DFT results

Within PET-OMAD-S (machine-learned potential), orthorhombic Mo3Nb2Ta (Amm2, No. 38) is found to have a unit cell volume (Z = 2) of 196.2 Å³. Hf2AlN (R-3m) was studied in BLYP, where its unit cell volume (hexagonal axes) equals 196.9 Å³ and its number of atoms in the cell equals 12. Within GGA-PBE, tetragonal Zr2PbSrO6 (I4mm, No. 107) is found to have a unit-cell volume (20 atoms) of 296.4 Å³ and a volume per atom of 14.82 Å³. Within TPSS, rock-salt HfN (Fm-3m, No. 225) is found to have a unit cell volume (Z = 4) of 92.74 Å³.